First-principles data

S2SeZr (space group P21/m, #11) / HSE06+D3 / net moment 0.0 μB per atom
H2Pd3Sc (space group I4/mmm, #139) / r²SCAN / net moment 0.0 μB per atom
AuI6Rb2Rh (space group P21/c, #14) / r²SCAN+rVV10 / net moment 0.0 μB per atom
huntite-type yttrium gallium borate / r²SCAN / net moment 0.0 μB per atom
Cu2InLi2 (space group P41212, #92) / r²SCAN / net moment 0.0 μB per atom
Na2O6OsSb (space group P21/c, #14) / r²SCAN / net moment 0.0 μB per atom
PbBi (space group Amm2) / r²SCAN / net moment 0.0 μB per atom
Co2O5Sr2 (space group Cc, #9) / r²SCAN / net moment 0.0 μB per atom